crystal  symmetry  theory  result
Ca2Rh2InSn3  Cm, no. 8  r2SCAN  imaginary dielectric function ε2 (interband only) at 0.5 eV 51; imaginary dielectric function ε2 (interband only) at 0.75 eV 34; imaginary dielectric function ε2 (interband only) at 1 eV 24; imaginary dielectric function ε2 (interband only) at 1.25 eV 19; imaginary dielectric function ε2 (interband only) at 1.5 eV 16; imaginary dielectric function ε2 (interband only) at 2 eV 13
Ba2Ag5Zn5  Pmmm, no. 47  r2SCAN  imaginary dielectric function ε2 (interband only) at 3 eV 4.7; imaginary dielectric function ε2 (interband only) at 5 eV 4.7
ordered ScSe0.25S0.75  Pm-3m, no. 221  r2SCAN  imaginary dielectric function ε2 (interband only) at 3 eV 0.52; imaginary dielectric function ε2 (interband only) at 5 eV 5.1
RhZnGe  I4/mmm, no. 139  r2SCAN  imaginary dielectric function ε2 (interband only) at 3 eV 15; imaginary dielectric function ε2 (interband only) at 5 eV 11
AuIn2Se  Cmc21, no. 36  r2SCAN+rVV10  imaginary dielectric function ε2 (interband only) at 0.5 eV 4.7; imaginary dielectric function ε2 (interband only) at 0.75 eV 5.9; imaginary dielectric function ε2 (interband only) at 1 eV 11; imaginary dielectric function ε2 (interband only) at 1.25 eV 18; imaginary dielectric function ε2 (interband only) at 1.5 eV 22; imaginary dielectric function ε2 (interband only) at 2 eV 18
La5TeS4  Immm  r2SCAN+rVV10  imaginary dielectric function ε2 (interband only) at 0.5 eV 26; imaginary dielectric function ε2 (interband only) at 0.75 eV 8.7; imaginary dielectric function ε2 (interband only) at 1 eV 4.4; imaginary dielectric function ε2 (interband only) at 1.25 eV 2.8; imaginary dielectric function ε2 (interband only) at 1.5 eV 2.3; imaginary dielectric function ε2 (interband only) at 2 eV 1.8
LaScPd2Sn2  P-3m1  r2SCAN  imaginary dielectric function ε2 (interband only) at 0.5 eV 24; imaginary dielectric function ε2 (interband only) at 0.75 eV 30; imaginary dielectric function ε2 (interband only) at 1 eV 18; imaginary dielectric function ε2 (interband only) at 1.25 eV 13; imaginary dielectric function ε2 (interband only) at 1.5 eV 16; imaginary dielectric function ε2 (interband only) at 2 eV 12
YRuZn2  Pnma, no. 62  r2SCAN  imaginary dielectric function ε2 (interband only) at 0.5 eV 77; imaginary dielectric function ε2 (interband only) at 0.75 eV 42; imaginary dielectric function ε2 (interband only) at 1 eV 40; imaginary dielectric function ε2 (interband only) at 1.25 eV 38; imaginary dielectric function ε2 (interband only) at 1.5 eV 27; imaginary dielectric function ε2 (interband only) at 2 eV 19
Sc4Ni2PdAu  R-3m, no. 166  r2SCAN  imaginary dielectric function ε2 (interband only) at 3 eV 8.7; imaginary dielectric function ε2 (interband only) at 5 eV 11
La2Cu3Ga4Al  P-4m2, no. 115  r2SCAN  imaginary dielectric function ε2 (interband only) at 3 eV 12; imaginary dielectric function ε2 (interband only) at 5 eV 8.9
LaCuGe  P63/mmc, no. 194  r2SCAN  imaginary dielectric function ε2 (interband only) at 3 eV 13; imaginary dielectric function ε2 (interband only) at 5 eV 10
Mg2Ru12P7  P-6  r2SCAN  imaginary dielectric function ε2 (interband only) at 0.5 eV 29; imaginary dielectric function ε2 (interband only) at 0.75 eV 37; imaginary dielectric function ε2 (interband only) at 1 eV 33; imaginary dielectric function ε2 (interband only) at 1.25 eV 32; imaginary dielectric function ε2 (interband only) at 1.5 eV 31; imaginary dielectric function ε2 (interband only) at 2 eV 24
Hf6CuP2  P-62m, no. 189  r2SCAN  imaginary dielectric function ε2 (interband only) at 0.5 eV 38; imaginary dielectric function ε2 (interband only) at 0.75 eV 23; imaginary dielectric function ε2 (interband only) at 1 eV 21; imaginary dielectric function ε2 (interband only) at 1.25 eV 26; imaginary dielectric function ε2 (interband only) at 1.5 eV 26; imaginary dielectric function ε2 (interband only) at 2 eV 22
Ba2Mg4Sn3Sb  P-4m2, no. 115  r2SCAN  imaginary dielectric function ε2 (interband only) at 0.5 eV 11; imaginary dielectric function ε2 (interband only) at 0.75 eV 8.5; imaginary dielectric function ε2 (interband only) at 1 eV 4.9; imaginary dielectric function ε2 (interband only) at 1.25 eV 5.2; imaginary dielectric function ε2 (interband only) at 1.5 eV 8.6; imaginary dielectric function ε2 (interband only) at 2 eV 15
ScZr2Ni2  C2/m  r2SCAN  imaginary dielectric function ε2 (interband only) at 3 eV 14; imaginary dielectric function ε2 (interband only) at 5 eV 8.3
YAg5  C2/m, no. 12  r2SCAN  imaginary dielectric function ε2 (interband only) at 3 eV 7.8; imaginary dielectric function ε2 (interband only) at 5 eV 5.5